r²SCAN run on Ta₂NbPt₃ (Pmma) finished: magnetic moment = 0.00 μB/formula unit